r²SCAN gives intermetallic La$_{3}$CoIn (R$\bar{3}$c) a η$_{Q}$(In) of 0.00, a magnitude of C$_{Q}$(In) of 10.2 MHz and a highest pure quadrupole resonance frequency of indium of 1.69 MHz. r²SCAN predicts that lithium strontium silver antimonide (Li$_{2}$SrAg$_{2}$Sb$_{2}$) (R$\bar{3}$m) has a η$_{Q}$(Ag) of 0.00, an EFG tensor eigenvalue V$_{zz}$ for Sb of -8.91 ×10²¹ V/m², a η$_{Q}$(Sb) of 0.00, a magnitude of C$_{Q}$(Sb) of 117 MHz and a highest pure quadrupole resonance frequency of antimony of 35.1 MHz. r²SCAN predicts that intermetallic FePt$_{9}$In$_{2}$ (P4/mmm) has a η$_{Q}$(Fe) of 0.00, an EFG tensor eigenvalue V$_{zz}$ for In of 0.94 ×10²¹ V/m², a η$_{Q}$(In) of 0.00, a magnitude of C$_{Q}$(In) of 17.6 MHz and a highest pure quadrupole resonance frequency of indium of 2.93 MHz. r²SCAN+rVV10 predicts that gallium aluminum antimonide (GaAlSb$_{2}$) (P$\bar{4}$m2) has a η$_{Q}$(Sb) of 0.95, a magnitude of C$_{Q}$(Sb) of 86.1 MHz and a highest pure quadrupole resonance frequency of antimony of 22.9 MHz. r²SCAN+rVV10 predicts that Cs2LiEuCl6 (Fm-3m) has a η$_{Q}$(Cl) of 0.17, a magnitude of C$_{Q}$(Cl) of 8.36 MHz and a highest pure quadrupole resonance frequency of chlorine of 4.20 MHz. r²SCAN gives Pt$_{6}$Ni$_{2}$LaCaB$_{2}$ (Cmmm) a η$_{Q}$(B) of 0.91. r²SCAN gives intermetallic Sc$_{2}$Pd$_{4}$InSn (R$\bar{3}$m) a η$_{Q}$(Sn) of 0.00. r²SCAN predicts that intermetallic NbRu$_{2}$Pt (P4/mmm) has a η$_{Q}$(Nb) of 0.00. r²SCAN gives RuAuZn (P4/nmm) a η$_{Q}$(Ru) of 0.00, an EFG tensor eigenvalue V$_{zz}$ for Zn of -0.72 ×10²¹ V/m² and a η$_{Q}$(Zn) of 0.00. r²SCAN predicts that silver copper iridium fluoride (AgCuIrF$_{6}$) (P4$_{2}$nm) has a η$_{Q}$(Ag) of 0.71, an EFG tensor eigenvalue V$_{zz}$ for Cu of 17.9 ×10²¹ V/m², a η$_{Q}$(Cu) of 0.16, a magnitude of C$_{Q}$(Cu) of 95.2 MHz and a highest pure quadrupole resonance frequency of copper of 47.8 MHz. r²SCAN predicts that Cu2AuAsS4 (I-42m) has a η$_{Q}$(S) of 0.14, a magnitude of C$_{Q}$(S) of 29.7 MHz and a highest pure quadrupole resonance frequency of sulfur of 14.9 MHz. r²SCAN+rVV10 predicts that Ba2Au2BiAs (P-6m2) has a η$_{Q}$(Ba) of 0.00, an EFG tensor eigenvalue V$_{zz}$ for Bi of -47.7 ×10²¹ V/m² and a η$_{Q}$(Bi) of 0.00. r²SCAN+U gives nickel orthotitanate (Fd$\bar{3}$m) a η$_{Q}$(O) of 0.00, a magnitude of C$_{Q}$(O) of 1.17 MHz and a highest pure quadrupole resonance frequency of oxygen of 0.351 MHz. r²SCAN gives intermetallic RhIr$_{2}$Pt (R3m) a η$_{Q}$(Rh) of 0.00. r²SCAN gives intermetallic TaMnPt$_{2}$ (P4/mmm) a η$_{Q}$(Ta) of 0.00, an EFG tensor eigenvalue V$_{zz}$ for Mn of 2.14 ×10²¹ V/m² and a η$_{Q}$(Mn) of 0.00. r²SCAN gives lithium copper arsenide (Li$_{2}$CuAs) (P6$_{3}$/mmc) a η$_{Q}$(As) of 0.00, a magnitude of C$_{Q}$(As) of 11.1 MHz and a highest pure quadrupole resonance frequency of arsenic of 5.53 MHz.